Within rev-vdW-DF2, 1T-TiSe₂ (P = 4 GPa, initial space group P3̄c1) is found to have an enthalpy relative to the R3̄m phase of -78.06 meV per atom.